Simulation summary

[r²SCAN] C3Si (space group Pmma) (remark: without LO-TO splitting): highest optical phonon frequency at Γ = 1127 cm-1
[r²SCAN] AuBaGe₂SiSr (space group No. 69): magnitude of the Sr quadrupole coupling constant = 3.47 MHz, highest Sr NQR frequency = 0.577 MHz, electric field gradient (EFG) Vzz at germanium nuclei = 4.56 ×10²¹ V/m², germanium electric field gradient (EFG) asymmetry parameter = 0.80, magnitude of the Ge quadrupole coupling constant = 21.6 MHz, highest Ge NQR frequency = 3.41 MHz
[r2SCAN+rVV10] PbHfO3 (space group R3c): shear modulus G = 64 GPa, Young's modulus = 163 GPa
[r²SCAN] Cu₅La₁₄O₃₂Sr₂Zn₃ (space group No. 6): mean atomic volume = 13.6 A^3/atom
[r2SCAN on a learned potential's paths] Cr₄CuGeS₈ (space group No. 216), migration of the copper interstitial, path: the easiest: migration barrier = 0.19 eV
[r²SCAN] AuCu₂GaSc₄ (space group No. 166): DOS(EF) (with SOC) = 0.61 per eV per atom
[optB86b-vdW] AgAl₂Hf₂Ni₃ (space group No. 115): E_f = -0.49 eV/atom
[r2SCAN + spin-orbit coupling] O₄Sc₂Zn (space group No. 227), holes in the valence band: thermopower at 300 K for a doping level of 1e+18 cm⁻³ = 703 μV/K, thermopower at 300 K for a doping level of 1e+19 cm⁻³ = 504 μV/K, thermopower at 300 K for a doping level of 1e+20 cm⁻³ = 308 μV/K, thermopower at 300 K for a doping level of 1e+21 cm⁻³ = 127 μV/K
[r2SCAN+U] Ir₂MoO₆ (space group No. 136): calculated E_gap = 0.00 eV
[r2SCAN+rVV10] YPt₃(111) grown on Ru(0001), fit 2: work of separation (WoS) = 4.00 J/m2, closest atomic contact across the interface = 2.58 Å, contact potential difference Φ(YPt₃) − Φ(Ru) = -0.873 eV
[r2SCAN+rVV10] Mo₀.₅Nb₀.₅Se₂ (space group No. 194), disordered solid solution: E_f = -0.87 eV/atom
[HSE] BaFO₆PU (space group No. 14): calculated E_gap = 4.27 eV